## TaC on GaAs(110)
r2SCAN meta-GGA results
interfacial energy: 1.19 J/m^2

## Nb2Se3/GaN (10-10) interface
r2SCAN meta-GGA results
interfacial energy: 2.31 J/m^2

## WSi2/Cd2SeTe (110) interface
r2SCAN meta-GGA results
interfacial energy: 1.93 J/m^2

## Pb/InGaP2 (110) interface
r2SCAN meta-GGA results
interfacial energy: 0.61 J/m^2

## YPb3/Ga2AsP (110) interface
r2SCAN meta-GGA results
interfacial energy: -0.06 J/m^2

## PtCoO2 on ZnO(0001)
r2SCAN meta-GGA results
interfacial energy: -0.23 J/m^2

## Ti2N/6H-SiC (0001) interface
r2SCAN meta-GGA results
interfacial energy: 1.61 J/m^2

## Ta2Si/GaN (0001) interface
r2SCAN meta-GGA results
interfacial energy: 1.60 J/m^2

## Au on ZnS(110)
r2SCAN meta-GGA results
interfacial energy: 1.05 J/m^2

## PdCoO2 on Si(110)
r2SCAN meta-GGA results
interfacial energy: -5.24 J/m^2

## ZrSi2/Si (100) interface, with segregated Se
r2SCAN meta-GGA results
interfacial energy: 0.82 J/m^2

## HfPt3/4H-SiC (0001) interface
r2SCAN meta-GGA results
interfacial energy: 1.47 J/m^2